DFT results

| crystal | symmetry | functional | result |
|---|---|---|---|
| Pd7ZnP2 | I4/mmm, No. 139 | r2SCAN meta-GGA | average Bader volume of Pd 16.0 Å^3; average Bader volume of Zn 11.7 Å^3; average Bader volume of P 12.6 Å^3 |
| Li4Ni5O10 | P-1, No. 2 | r2SCAN+U | minimum nickel–oxygen bond distance d_min 1.86 angstrom; minimum lithium–oxygen bond distance d_min 2.01 angstrom |